Computed values

Bi4As in I4/mmm by PBE+rVV10L => unit cell volume 286.2 Å³, number of atoms in the cell 10, volume per atom 28.62 Å³
Pa2Ra2O7 in Cmcm by r²SCAN => cell volume 835.6 Å³, number of atoms in the cell 44
Al2NiY in Cmcm by r²SCAN => conventional cell volume (16 atoms) 283.7 Å³
Ru6NbTa in P4/mmm by PET-OMat-S (machine-learned potential) => unit cell volume (8 atoms) 118.5 Å³